Simulation summary

We ran DFT-r2SCAN on La₃Cu₃Zn₈ in Immm and found that its 44 component of the elastic stiffness tensor in Voigt notation is 24.7 GPa, its 55 component of the elastic stiffness tensor in Voigt notation is 16.5 GPa and its 66 component of the elastic stiffness tensor in Voigt notation is 40.9 GPa.